Simulation summary

According to r2SCAN+rVV10, Ra$_{2}$MnS$_{3}$ (space group Pnma, No. 62) has a total spin moment of 0.00 μB/formula unit. According to PBE+U, clinopyroxene CaFeSi$_{2}$O$_{6}$ (remark: in its own antiferromagnetic order) has a total spin moment of 0.00 μB/formula unit. According to r2SCAN, Na$_{11}$Bi$_{4}$ (space group Pm, No. 6) has a total spin moment of 0.32 μB/formula unit. At the r2SCAN+rVV10 level, ZnBe3Te4 (space group P-43m) shows a total spin moment of 0.00 μB/formula unit. At the r2SCAN level, ZnBe2N2 (space group P-3m1) shows a total spin moment of 0.00 μB/formula unit. According to r2SCAN+rVV10, KCuSbBr$_{6}$ (space group C2, No. 5) has a total spin moment of 0.00 μB/formula unit. According to r2SCAN+D4, SbCl$_{3}$F$_{2}$ (space group I-4, No. 82) has a total spin moment of 0.00 μB/formula unit. At the r2SCAN+rVV10 level, Sr2PbSnS4 (space group P2/m) shows a total spin moment of 0.00 μB/formula unit. According to r2SCAN+rVV10, SbBr2Cl (space group Pnma) has a total spin moment of 0.00 μB/formula unit. According to r2SCAN, CaLaV3O7 (space group P21) (remark: another spin order may be lower) has a total spin moment of 6.0 μB/formula unit. At the HSEsol level, Na3Tm5Ag2Te10 (space group P-3m1) (remark: 4f moments left out) shows a total spin moment of 0.00 μB/formula unit. At the HSE06 level, ecandrewsite (ZnTiO$_{3}$) shows a total spin moment of 0.00 μB/formula unit. At the r2SCAN+rVV10 level, Na$_{6}$Sn$_{2}$Se$_{7}$ (space group C2/c, No. 15) shows a total spin moment of 0.00 μB/formula unit. At the PBEsol level, B20 CrGe (space group P213) (remark: other calculations of this phase find no net moment) shows a total spin moment of 0.75 μB/formula unit. At the LDA level, Ni$_{2}$AuAg (space group C2/m, No. 12) (remark: another spin order may be lower) shows a total spin moment of 0.78 μB/formula unit. At the HSE06 level, VPd$_{6}$Au$_{2}$ (space group C2/m, No. 12) (remark: another spin order may be lower) shows a total spin moment of 2.02 μB/formula unit. According to WC, VSnTe$_{4}$ (space group P-3m1, No. 164) (remark: another spin order may be lower) has a total spin moment of 1.38 μB/formula unit. At the PBEsol level, ZnNiCd$_{2}$F$_{8}$ (space group Immm, No. 71) (remark: another spin order may be lower) shows a total spin moment of 2.00 μB/formula unit. According to HSE06, LiAg$_{15}$Ga$_{16}$Se$_{24}$S$_{8}$ (space group P1, No. 1) has a total spin moment of 0.00 μB/formula unit. According to r2SCAN+rVV10, B2 EuTe has a total spin moment of 7.0 μB/formula unit. At the PBE level, Tl$_{2}$CrMnCl$_{6}$ (space group P4/mmm, No. 123) (remark: another spin order may be lower) shows a total spin moment of 9.0 μB/formula unit. According to r2SCAN+rVV10, HgIn$_{2}$S$_{4}$ thiospinel has a total spin moment of 0.00 μB/formula unit. According to LDA, Ac2PI (space group R-3m) has a total spin moment of 0.00 μB/formula unit. According to r2SCAN, FeNiGeO$_{4}$ (space group Pnma, No. 62) has a total spin moment of 0.00 μB/formula unit. At the PBEsol level, Ta$_{4}$Co$_{7}$Ni (space group C2/m, No. 12) (remark: another spin order may be lower) shows a total spin moment of 0.92 μB/formula unit. At the r2SCAN level, Sr$_{6}$MnN$_{5}$ (space group P6$_{3}$/mcm, No. 193) shows a total spin moment of 0.00 μB/formula unit. At the r2SCAN level, VPtSSe$_{3}$ (space group P3m1, No. 156) (remark: another spin order may be lower) shows a total spin moment of 1.23 μB/formula unit. At the r2SCAN+rVV10 level, Na$_{2}$LiNpBr$_{6}$ (space group R3, No. 146) shows a total spin moment of 4.0 μB/formula unit. At the r2SCAN level, calciotantite (CaTa$_{4}$O$_{11}$) shows a total spin moment of 0.00 μB/formula unit. At the LDA level, MnAgF6 (space group R-3) (remark: another spin order may be lower) shows a total spin moment of 2.01 μB/formula unit. At the r2SCAN level, CuCoSnS4 (space group Imma) shows a total spin moment of 0.00 μB/formula unit. At the r2SCAN level, Sc$_{2}$SnTe (space group P4/nmm, No. 129) shows a total spin moment of 0.00 μB/formula unit.